1. Zn–Sn–O glass (20 at.% Zn, 20 at.% Sn and 60 at.% O), Y on the Sn site (Y_Sn), mean across sites: HSE06 (remark: this method missed its lab check; a learned potential made the glass) vertical level above valence band (charge 0 to -1) 2.52 eV, vertical level below conduction band (charge 0 to -1) 0.01 eV
2. La–O glass (40 at.% La and 60 at.% O), Yb on the La site (Yb_La), mean across sites: HSE06 (remark: this method missed its lab check; a learned potential made the glass; only 1 of 6 sites gave a value) vertical level above valence band (charge 0 to +1) -0.24 eV, vertical level below conduction band (charge 0 to +1) 4.87 eV
3. Si–N–O glass (36.4 at.% Si, 18.2 at.% N and 45.5 at.% O), H on the N site (H_N), mean across sites: HSE06 (remark: this method missed its lab check in oxides; a learned potential made the glass; HSE06 spreads holes too much in silica; only 1 of 6 sites gave a value) vertical level above valence band (charge -1 to 0) 0.82 eV, vertical level below conduction band (charge -1 to 0) 4.26 eV
4. Al–N–O glass (42.9 at.% Al, 14.3 at.% N and 42.9 at.% O), C on the O site (C_O), mean across sites: HSE06 (remark: this method missed its lab check in oxides; a learned potential made the glass) vertical level above valence band (charge -1 to 0) 0.77 eV, vertical level below conduction band (charge -1 to 0) 3.78 eV, vertical level above valence band (charge -2 to -1) 1.57 eV, vertical level below conduction band (charge -2 to -1) 3.00 eV